CsRbS (R-3m) by GGA-PBEsol => compression modulus 16 GPa